Computed values

Calculations on Y2MnScS6 (P21/c) (at 300 K) with DFT-r2SCAN yield a median mean free path of heat-carrying phonons of 15 nm, a median vg (heat carriers) of 2.5 km s⁻¹ and a median phonon scattering time for heat-carrying modes of 5.4 ps. With DFT-r2SCAN, we obtain for Zn2Si2AsP3 (C2) (at 600 K) a median mean free path of heat-carrying phonons of 190 nm, a median vg (heat carriers) of 3.5 km s⁻¹ and a median phonon scattering time for heat-carrying modes of 48 ps. With r2SCAN+rVV10, we obtain for InPSe3S (P1) (at T = 600 K) a median mean free path of heat-carrying phonons of 20 nm, a median vg (heat carriers) of 1.8 km s⁻¹ and a median phonon scattering time for heat-carrying modes of 10 ps. With r2SCAN+U, we obtain for K2LiMnO4 (C2/m) (at T = 300 K) a median mean free path of heat-carrying phonons of 6.1 nm, a median vg (heat carriers) of 2.4 km s⁻¹ and a median phonon scattering time for heat-carrying modes of 2.2 ps. Calculations on BaZr3O4F6 (Fm-3m) (at T = 600 K) with DFT-r2SCAN yield a median mean free path of heat-carrying phonons of 11 nm, a median vg (heat carriers) of 3.0 km s⁻¹ and a median phonon scattering time for heat-carrying modes of 4.1 ps. With DFT-r2SCAN, we obtain for La3AgSiS7 (P63) (at 600 K) a median mean free path of heat-carrying phonons of 15 nm, a median vg (heat carriers) of 2.3 km s⁻¹ and a median phonon scattering time for heat-carrying modes of 7.3 ps. With DFT-r2SCAN, we obtain for Zr3O (R-3c) (at T = 600 K) a median mean free path of heat-carrying phonons of 19 nm, a median vg (heat carriers) of 2.6 km s⁻¹ and a median phonon scattering time for heat-carrying modes of 7.9 ps. With DFT-r2SCAN, we obtain for ordered Mg0.5Cd0.5O (R-3m) (at T = 600 K) a median mean free path of heat-carrying phonons of 7.0 nm, a median vg (heat carriers) of 3.1 km s⁻¹ and a median phonon scattering time for heat-carrying modes of 2.4 ps. With DFT-r2SCAN, we obtain for BaIn2Si3O10 (P2_1/m) (at T = 600 K) a median mean free path of heat-carrying phonons of 17 nm, a median vg (heat carriers) of 2.8 km s⁻¹ and a median phonon scattering time for heat-carrying modes of 5.6 ps. With r2SCAN+rVV10, we obtain for BiMnSe3 (P2_1/m) (at T = 300 K) a median mean free path of heat-carrying phonons of 4.8 nm, a median vg (heat carriers) of 1.4 km s⁻¹ and a median phonon scattering time for heat-carrying modes of 3.4 ps. With r2SCAN+rVV10, we obtain for Cs2Pt3S4 (Fmmm) (at 600 K) a median mean free path of heat-carrying phonons of 7.3 nm, a median vg (heat carriers) of 1.5 km s⁻¹ and a median phonon scattering time for heat-carrying modes of 4.8 ps. Calculations on Au2O(SeO3)2 (Pba2) (at T = 300 K) with r2SCAN+rVV10 yield a median mean free path of heat-carrying phonons of 27 nm, a median vg (heat carriers) of 1.7 km s⁻¹ and a median phonon scattering time for heat-carrying modes of 14 ps. With DFT-r2SCAN, we obtain for Mg2B24C (P-4n2) (at T = 600 K) a median mean free path of heat-carrying phonons of 9.9 nm, a median vg (heat carriers) of 5.8 km s⁻¹ and a median phonon scattering time for heat-carrying modes of 1.9 ps. Calculations on YGaO3 (C2/c) (at T = 300 K) with DFT-r2SCAN yield a median mean free path of heat-carrying phonons of 36 nm, a median vg (heat carriers) of 2.9 km s⁻¹ and a median phonon scattering time for heat-carrying modes of 11 ps. With DFT-r2SCAN, we obtain for ErPdSb (F-43m) (at 300 K) a median mean free path of heat-carrying phonons of 31 nm, a median vg (heat carriers) of 2.1 km s⁻¹ and a median phonon scattering time for heat-carrying modes of 15 ps. Calculations on Ta2Ru3Sn2 (R3m) (at T = 300 K) with DFT-r2SCAN yield a median mean free path of heat-carrying phonons of 53 nm, a median vg (heat carriers) of 2.6 km s⁻¹ and a median phonon scattering time for heat-carrying modes of 17 ps. With DFT-r2SCAN, we obtain for spinel HgAl2S4 (at T = 600 K) a median mean free path of heat-carrying phonons of 5.0 nm, a median vg (heat carriers) of 2.5 km s⁻¹ and a median phonon scattering time for heat-carrying modes of 2.3 ps. With DFT-r2SCAN, we obtain for Gd2CF2 (P-3m1) (at 300 K) a median mean free path of heat-carrying phonons of 22 nm, a median vg (heat carriers) of 2.6 km s⁻¹ and a median phonon scattering time for heat-carrying modes of 8.8 ps. Calculations on chalcopyrite-type zinc silicon diphosphide (at T = 600 K) with DFT-r2SCAN yield a median mean free path of heat-carrying phonons of 220 nm, a median vg (heat carriers) of 3.6 km s⁻¹ and a median phonon scattering time for heat-carrying modes of 50 ps. With r2SCAN+rVV10, we obtain for AgAl3As2Te2 (P-4m2) (at T = 600 K) a median mean free path of heat-carrying phonons of 6.2 nm, a median vg (heat carriers) of 1.7 km s⁻¹ and a median phonon scattering time for heat-carrying modes of 3.6 ps. With DFT-r2SCAN, we obtain for ErAgW2O8 (C2/m) (at T = 300 K) a median mean free path of heat-carrying phonons of 4.7 nm, a median vg (heat carriers) of 1.7 km s⁻¹ and a median phonon scattering time for heat-carrying modes of 3.3 ps. With r2SCAN+U, we obtain for vanadium(IV) oxide (P-1) (at T = 300 K) a median mean free path of heat-carrying phonons of 18 nm, a median vg (heat carriers) of 3.7 km s⁻¹ and a median phonon scattering time for heat-carrying modes of 4.1 ps. With DFT-r2SCAN, we obtain for Sr2Al2SiO7 (P21) (at 300 K) a median mean free path of heat-carrying phonons of 53 nm, a median vg (heat carriers) of 3.4 km s⁻¹ and a median phonon scattering time for heat-carrying modes of 16 ps. With r2SCAN+rVV10, we obtain for NiGa2S4 (P-3m1) (at 600 K) a median mean free path of heat-carrying phonons of 34 nm, a median vg (heat carriers) of 2.8 km s⁻¹ and a median phonon scattering time for heat-carrying modes of 11 ps. Calculations on Cr3Se3S (Cm) (at T = 300 K) with DFT-r2SCAN yield a median mean free path of heat-carrying phonons of 23 nm, a median vg (heat carriers) of 2.5 km s⁻¹ and a median phonon scattering time for heat-carrying modes of 9.0 ps. With DFT-r2SCAN, we obtain for ZnMn3Cr8S16 (R3m) (at T = 300 K) a median mean free path of heat-carrying phonons of 150 nm, a median vg (heat carriers) of 3.1 km s⁻¹ and a median phonon scattering time for heat-carrying modes of 37 ps. Calculations on mitrofanovite Pt3Te4 (R-3m) (at 600 K) with r2SCAN+rVV10 yield a median mean free path of heat-carrying phonons of 25 nm, a median vg (heat carriers) of 1.7 km s⁻¹ and a median phonon scattering time for heat-carrying modes of 12 ps. Calculations on Mg2BN2Cl (Pbca) (at T = 600 K) with DFT-r2SCAN yield a median mean free path of heat-carrying phonons of 9.2 nm, a median vg (heat carriers) of 3.4 km s⁻¹ and a median phonon scattering time for heat-carrying modes of 2.9 ps. Calculations on Rb2SiAs2 (Ibam) (at T = 300 K) with r2SCAN+rVV10 yield a median mean free path of heat-carrying phonons of 18 nm, a median vg (heat carriers) of 2.1 km s⁻¹ and a median phonon scattering time for heat-carrying modes of 7.8 ps. With DFT-r2SCAN, we obtain for Al2CO (Pna21) (at 300 K) a median mean free path of heat-carrying phonons of 41 nm, a median vg (heat carriers) of 4.9 km s⁻¹ and a median phonon scattering time for heat-carrying modes of 8.1 ps. With r2SCAN+rVV10, we obtain for Ag2CuTaTe4 (P-42m) (at 300 K) a median mean free path of heat-carrying phonons of 120 nm, a median vg (heat carriers) of 1.3 km s⁻¹ and a median phonon scattering time for heat-carrying modes of 86 ps. With DFT-r2SCAN, we obtain for w-BN (P63mc) (at 600 K) a median mean free path of heat-carrying phonons of 57 nm, a median vg (heat carriers) of 8.7 km s⁻¹ and a median phonon scattering time for heat-carrying modes of 6.0 ps.